DFT results

Task: estimate the r2SCAN+rVV10 result for Rb$_{2}$MnTiS$_{4}$ (Fddd).
Answer: electron DOS mass m$_{de}$ 3.0 m_e, N$_{C}$ (300 K) 1.3e+20 per cm³, E(next same-spin CB) − E(lowest CB) 0.28 eV, effective hole mass 3.2 m_e, valence-band density-of-states effective mass 5.1 m_e and effective density of states in the valence band at room temperature 2.9e+20 per cm³

Q: What does r2SCAN+rVV10 give for HAsTeO5 (P21/c)?
A: The electron DOS mass m$_{de}$ is 1.6 m_e, the N$_{C}$ (300 K) is 5.2e+19 per cm³, the energy separation to the next conduction band is 0.00 eV, the effective hole mass is 6.1 m_e, the valence-band density-of-states effective mass is 13 m_e and the effective density of states in the valence band at room temperature is 1.2e+21 per cm³.

Task: estimate the r2SCAN+rVV10 result for SrBi$_{2}$S$_{4}$ (Cmcm).
Answer: electron DOS mass m$_{de}$ 0.32 m_e, N$_{C}$ (300 K) 4.6e+18 per cm³, energy separation to the next conduction band 0.11 eV, effective hole mass 0.69 m_e, valence-band density-of-states effective mass 1.5 m_e and effective density of states in the valence band at room temperature 4.8e+19 per cm³

Task: estimate the r2SCAN+rVV10 result for Cs$_{2}$CuAs (Cmcm).
Answer: electron DOS mass m$_{de}$ 0.70 m_e, N$_{C}$ (300 K) 1.5e+19 per cm³, energy separation to the next conduction band 0.78 eV, effective hole mass 1.6 m_e, valence-band density-of-states effective mass 1.8 m_e and effective density of states in the valence band at room temperature 5.9e+19 per cm³

Task: estimate the DFT (r2SCAN) result for K-phase YSiO$_{2}$N (C2/c).
Answer: electron DOS mass m$_{de}$ 0.54 m_e, N$_{C}$ (300 K) 1e+19 per cm³, energy separation to the next conduction band 0.19 eV, effective hole mass 7.2 m_e, valence-band density-of-states effective mass 6.7 m_e and effective density of states in the valence band at room temperature 4.4e+20 per cm³

Task: estimate the DFT (r2SCAN) result for Bi$_{6}$TcO$_{12}$ (P-1).
Answer: electron DOS mass m$_{de}$ 3.4 m_e, N$_{C}$ (300 K) 1.6e+20 per cm³, E(next same-spin CB) − E(lowest CB) 0.10 eV, effective hole mass 4.8 m_e, valence-band density-of-states effective mass 10 m_e and effective density of states in the valence band at room temperature 8.3e+20 per cm³

Q: What does r2SCAN+rVV10 give for C9H7NO4Zn (C2/c)?
A: The electron DOS mass m$_{de}$ is 9.2 m_e, the N$_{C}$ (300 K) is 7e+20 per cm³, the energy separation to the next conduction band is 0.00 eV, the effective hole mass is 5.5 m_e, the valence-band density-of-states effective mass is 7.3 m_e and the effective density of states in the valence band at room temperature is 5e+20 per cm³.

Q: What does r2SCAN+U give for Sr$_{3}$LaMn$_{2}$Ti$_{2}$O$_{12}$ (R-3m)?
A: The electron DOS mass m$_{de}$ is 6.3 m_e, the N$_{C}$ (300 K) is 3.9e+20 per cm³, the E(next same-spin CB) − E(lowest CB) is 0.00 eV, the effective hole mass is 1.2 m_e, the valence-band density-of-states effective mass is 4.3 m_e and the effective density of states in the valence band at room temperature is 2.2e+20 per cm³.

Q: What does DFT (r2SCAN) give for Rb$_{2}$CrO$_{4}$ (Pnma)?
A: The electron DOS mass m$_{de}$ is 8.5 m_e, the N$_{C}$ (300 K) is 6.2e+20 per cm³, the energy separation to the next conduction band is 0.00 eV, the effective hole mass is 11 m_e, the valence-band density-of-states effective mass is 9.3 m_e and the effective density of states in the valence band at room temperature is 7.2e+20 per cm³.

Task: estimate the DFT (r2SCAN) result for ZnSnP$_{4}$O$_{12}$ (C2/c).
Answer: electron DOS mass m$_{de}$ 3.4 m_e, N$_{C}$ (300 K) 1.6e+20 per cm³, energy separation to the next conduction band 0.31 eV, effective hole mass 1.6 m_e, valence-band density-of-states effective mass 1.6 m_e and effective density of states in the valence band at room temperature 4.9e+19 per cm³

Task: estimate the r2SCAN+rVV10 result for RbNa$_{4}$Br$_{5}$ (C2/m).
Answer: electron DOS mass m$_{de}$ 0.34 m_e, N$_{C}$ (300 K) 5e+18 per cm³, energy separation to the next conduction band 1.85 eV, effective hole mass 3.3 m_e, valence-band density-of-states effective mass 4.8 m_e and effective density of states in the valence band at room temperature 2.7e+20 per cm³

Task: estimate the r2SCAN+rVV10 result for Rb$_{2}$AgU$_{3}$S$_{8}$ (Cm).
Answer: electron DOS mass m$_{de}$ 1.9 m_e, N$_{C}$ (300 K) 6.4e+19 per cm³, E(next same-spin CB) − E(lowest CB) 0.03 eV, energy offset to the CBM of the other spin channel 1.11 eV, effective hole mass 2.6 m_e and valence-band density-of-states effective mass 2.9 m_e

Task: estimate the r2SCAN+rVV10 result for Rb$_{3}$TaPo$_{3}$Se (R3m).
Answer: electron DOS mass m$_{de}$ 2.0 m_e, N$_{C}$ (300 K) 7e+19 per cm³, energy separation to the next conduction band 0.00 eV, effective hole mass 0.74 m_e, valence-band density-of-states effective mass 0.79 m_e and effective density of states in the valence band at room temperature 1.7e+19 per cm³

Q: What does DFT (r2SCAN) give for LaEr$_{3}$S$_{6}$ (P2$_{1}$/m)?
A: The electron DOS mass m$_{de}$ is 0.78 m_e, the N$_{C}$ (300 K) is 1.7e+19 per cm³, the energy separation to the next conduction band is 0.64 eV, the effective hole mass is 0.67 m_e, the valence-band density-of-states effective mass is 0.84 m_e and the effective density of states in the valence band at room temperature is 1.9e+19 per cm³.

Q: What does DFT (r2SCAN) give for IrPTe (Pbca)?
A: The electron DOS mass m$_{de}$ is 0.88 m_e, the N$_{C}$ (300 K) is 2.1e+19 per cm³, the energy separation to the next conduction band is 0.17 eV, the effective hole mass is 0.59 m_e, the valence-band density-of-states effective mass is 1.1 m_e and the effective density of states in the valence band at room temperature is 3e+19 per cm³.

Q: What does DFT (r2SCAN) give for YbRu$_{2}$O$_{6}$ (P-31m)?
A: The electron DOS mass m$_{de}$ is 7.4 m_e, the N$_{C}$ (300 K) is 5e+20 per cm³, the E(next same-spin CB) − E(lowest CB) is 0.22 eV, the effective hole mass is 7.1 m_e, the valence-band density-of-states effective mass is 9.0 m_e and the effective density of states in the valence band at room temperature is 6.8e+20 per cm³.

Q: What does r2SCAN+rVV10 give for C7H9NO (P21/c)?
A: The electron DOS mass m$_{de}$ is 2.7 m_e, the N$_{C}$ (300 K) is 1.1e+20 per cm³, the energy separation to the next conduction band is 0.00 eV, the effective hole mass is 2.6 m_e, the valence-band density-of-states effective mass is 2.5 m_e and the effective density of states in the valence band at room temperature is 9.9e+19 per cm³.

Task: estimate the DFT (r2SCAN) result for Na2Rh2GeSe6 (C2/m).
Answer: electron DOS mass m$_{de}$ 2.5 m_e, N$_{C}$ (300 K) 1e+20 per cm³, energy separation to the next conduction band 0.23 eV, effective hole mass 1.6 m_e, valence-band density-of-states effective mass 2.8 m_e and effective density of states in the valence band at room temperature 1.2e+20 per cm³

Q: What does DFT (r2SCAN) give for TiS2 (I4/m)?
A: The electron DOS mass m$_{de}$ is 3.1 m_e, the N$_{C}$ (300 K) is 1.4e+20 per cm³, the energy separation to the next conduction band is 0.02 eV, the effective hole mass is 0.35 m_e, the valence-band density-of-states effective mass is 0.52 m_e and the effective density of states in the valence band at room temperature is 9.3e+18 per cm³.

Q: What does r2SCAN+rVV10 give for CsCoZrSe$_{3}$ (P2$_{1}$/m)?
A: The electron DOS mass m$_{de}$ is 1.0 m_e, the N$_{C}$ (300 K) is 2.5e+19 per cm³, the E(next same-spin CB) − E(lowest CB) is 0.23 eV, the effective hole mass is 3.8 m_e, the valence-band density-of-states effective mass is 7.2 m_e and the effective density of states in the valence band at room temperature is 4.9e+20 per cm³.

Task: estimate the r2SCAN+U result for K2Co3F8 (C2/m).
Answer: electron DOS mass m$_{de}$ 34 m_e, N$_{C}$ (300 K) 5.1e+21 per cm³, E(next same-spin CB) − E(lowest CB) 0.00 eV, energy offset to the CBM of the other spin channel 0.28 eV, effective hole mass 23 m_e and valence-band density-of-states effective mass 9.5 m_e

Q: What does DFT (r2SCAN) give for Cs$_{3}$WH$_{7}$ (Fmm2)?
A: The electron DOS mass m$_{de}$ is 1.1 m_e, the N$_{C}$ (300 K) is 2.9e+19 per cm³, the E(next same-spin CB) − E(lowest CB) is 0.32 eV, the effective hole mass is 18 m_e, the valence-band density-of-states effective mass is 12 m_e and the effective density of states in the valence band at room temperature is 1.1e+21 per cm³.

Q: What does r2SCAN+rVV10 give for NpO$_{2}$(SeO$_{3}$) (P2$_{1}$/m)?
A: The electron DOS mass m$_{de}$ is 25 m_e, the N$_{C}$ (300 K) is 3.1e+21 per cm³, the E(next same-spin CB) − E(lowest CB) is 0.00 eV, the valence-band density-of-states effective mass is 29 m_e, the effective density of states in the valence band at room temperature is 4e+21 per cm³ and the separation of the two highest valence bands in the VBM spin channel is 0.00 eV.

Task: estimate the DFT (r2SCAN) result for PrCdAsO (P4/nmm).
Answer: electron DOS mass m$_{de}$ 0.48 m_e, N$_{C}$ (300 K) 8.3e+18 per cm³, energy separation to the next conduction band 0.04 eV, effective hole mass 0.47 m_e, valence-band density-of-states effective mass 1.9 m_e and effective density of states in the valence band at room temperature 6.4e+19 per cm³